First-principles data

At the r2SCAN+rVV10 level, monoclinic vanadium(V) oxyfluoride (VOF3) (P2_1/c) shows a mean Bader charge on vanadium atoms of 2.47 e, a mean Bader charge on oxygen atoms of -0.77 e and a mean Bader charge on fluorine atoms of -0.57 e.

According to DFT-r2SCAN, BaSr2Fe2N4 (Immm) has a maximum integrated spin magnetization within an atomic sphere of 1.76 Bohr magnetons.

At the DFT-r2SCAN level, tetragonal Ni4Cu3Zn (I4/mmm) (-1.6% biaxial strain parallel to (100)) shows a lattice constant c of 11.04 Å, a density of 9.391 g/cm^3, a mean NN distance of 2.389 Å, a smallest first-neighbour distance of nickel of 2.381 Å, a longest Ni bond length in the first coordination shell of 2.444 Å and a strain perpendicular to the (100) plane of 1.083 %.

According to DFT-r2SCAN, monoclinic Hf2Ti3TaN6 (C2/m) has a single-crystal elastic constant C46 of 37.0 GPa.

At the DFT-r2SCAN level, HfZr3Cu2 (P4/mmm) shows an ε2 at 3 eV excluding the intraband (Drude) term of 12 and an ε2 at 5 eV excluding the intraband (Drude) term of 9.5.

Experiment gives FeSe2 (Pa-3) a density of 7.34 g/cm³ (dzharkenite, pyrite type, from X-ray cell). At the DFT-r2SCAN level, FeSe2 (Pa-3) shows a hull distance of 52 meV per atom, an energy of cohesion of 3.51 eV atom⁻¹ and a density of 7.39 g/cm^3.

According to DFT-PBEsol, tetragonal Ti2CuPd5 (I4/mmm) has a volume of 14.2 Å^3/atom.

According to DFT-r2SCAN, monoclinic La6Ru2Ag (C2/m) has a lanthanum 5d occupation number per atom of 2.3, a centre of gravity of the occupied La 5d states with respect to the Fermi energy of -1.56 eV, a lanthanum 4f occupation number per atom of 0.2, a centre of gravity of the occupied La 4f states with respect to the Fermi energy of -1.52 eV, a ruthenium 4d occupation number per atom of 7.2 and a centre of gravity of the occupied Ru 4d states with respect to the Fermi energy of -2.17 eV.

At the PET-OMat-S (machine-learned potential) level, full-Heusler CrCo2Al (+1% biaxial strain parallel to (001)) shows a lowest optical phonon frequency at Γ (imaginary shown as negative) of 217.6 cm^-1.

At the DFT-PBEsol level, tetragonal CdHg3Te4 (I-42m) (at 1 GPa) shows a lowest optical phonon frequency at Γ (imaginary shown as negative) of 17.79 cm^-1.

At the DFT-r2SCAN level, cubic Na3In2 (I2_13) shows an enthalpy of formation of -0.08 eV atom⁻¹.

According to DFT (LDA), SnTiS2Se2 (P3m1) (at 4 GPa) has a volume of 19.9 Å^3/atom.

According to DFT-r2SCAN, BaLaAu10 (Pmmm) has a Fermi-level DOS projected onto Ba 5d orbitals (per eV per Ba atom) of 0.57, a Fermi-level DOS projected onto La 5d orbitals (per eV per La atom) of 1.03, a Fermi-level DOS projected onto La 4f orbitals (per eV per La atom) of 0.11 and a Fermi-level DOS projected onto Au 5d orbitals (per eV per Au atom) of 0.13.

According to r2SCAN+U, monoclinic Ba2CaAg2CuF14 (C2/c) has an enthalpy of formation of -2.69 eV atom⁻¹.

According to DFT-r2SCAN, tetragonal NdMnSi (P4/nmm) (remark: 4f moments left out) has a slope of ln(magnetic moment) vs. ln(volume) of 0.56 and a B of 74.9 GPa.

At the PBEsol+D3(BJ) level, Sr2Sb2O2S3 (C2/m) shows a direction-averaged hole mass mh (harmonic mean) of 0.637 m_0.

At the DFT-r2SCAN level, Li2SrOs2O7 (I4/mmm) shows a Sr quadrupolar coupling magnitude of 3.64 MHz and a max. NQR freq. (Sr) of 0.606 MHz.

According to r2SCAN with spin–orbit coupling, conduction-band electrons in monoclinic Ba2ZnSbP (P2_1/m) (remark: The undoped crystal's own electrons and holes change the coefficient by 10 μV/K or more up to 10¹⁸ per cm³ at 600 K and up to 10¹⁹ at 900 K, and the second set's often at heavier doping and lower temperature too. Those values, of which some even have their sign reversed, hang on the gap, and on giving electrons and holes the same relaxation time. r2SCAN usually makes a gap too narrow. HSE06 gives these bands a gap of 0.92 eV) has a thermopower S with 1e+18 carriers/cm³ at 300 K of -575 μV K⁻¹, a thermopower S with 1e+19 carriers/cm³ at 300 K of -377 μV K⁻¹, a thermopower S with 1e+20 carriers/cm³ at 300 K of -190 μV K⁻¹ and a thermopower S with 1e+21 carriers/cm³ at 300 K of -52 μV K⁻¹.

At the r2SCAN with HSE06 band edges level, a holmium substitutional on magnesium (Ho_{Mg}) in rutile magnesium fluoride (P4_2/mnm) (remark: further charges may be stable) shows a non-4f unpaired-electron count for net charge +1 of 0.00 and a non-4f unpaired-electron count for net charge 0 of 1.

At the r2SCAN with HSE06 band edges level, a cobalt substitutional on hafnium (Co_{Hf}) in orthorhombic Er2HfS5 (Pnma) shows a no-phonon line energy for electron trapping by the defect in charge state 0 of 1.25 eV, an E_rel (e⁻ capture at q = 0) of 0.36 eV, a mean energy of the phonons coupled to electron capture by a center of charge 0 of 24 meV, a S (Huang–Rhys, lower bound) for e⁻ capture at q = 0 of 14.6, a configuration-coordinate crossing-point barrier for electron capture by the 0 charge state of 0.55 eV and a luminescence peak if a centre of charge 0 captures an electron radiatively of 0.89 eV.

According to DFT-r2SCAN, orthorhombic HfTa2Si (Cmcm) has a Ta quadrupolar coupling magnitude of 1203 MHz, a max. NQR freq. (Ta) of 246 MHz, a zz component of the Si electric-field-gradient tensor in its principal axis system of 0.86 ×10²¹ V/m² and an asymmetry parameter η of the Si EFG tensor of 0.94.

At the DFT-HSE06 level, rhombohedral Sn4S7Te (R3m) shows an incompressibility of 42 GPa.

According to DFT-r2SCAN, monoclinic HfTa3N6 (P2_1/m) has a hafnium 5d occupation number per atom of 2.1, a centre of gravity of the occupied Hf 5d states with respect to the Fermi energy of -4.81 eV, a tantalum 5d occupation number per atom of 2.7, a centre of gravity of the occupied Ta 5d states with respect to the Fermi energy of -5.59 eV, a nitrogen 2p occupation number per atom of 4.1 and a centre of gravity of the occupied N 2p states with respect to the Fermi energy of -4.88 eV.

According to r2SCAN+rVV10, monoclinic C12H10Br2CdN4S2 (C2/c) has an electron m* at 6° relative to the c axis of 12 m_0 and a CB effective mass me* at 6° from the a* direction of 47 m_0.